Calculated properties

When orthorhombic Fe5CoP3 (#38) is calculated with r2SCAN with spin-orbit coupling, self-consistent, the MAE per unit volume K in r2SCAN with self-consistent spin-orbit coupling is 0.74 MJ/m³ and the self-consistent r2SCAN magnetic anisotropy energy per magnetic atom is 0.091 meV.